DFT results

According to MACE-MPA-0+D3(BJ) (machine-learned potential), MgCu2SiO4 (space group #12) has a mean atomic volume of 10 Å^3/atom.
According to r2SCAN meta-GGA, the (110) surface of RuPd5GeSi2 (space group Amm2) (6.9 Å film) has a calculated VBM–CBM gap of 0.0 eV.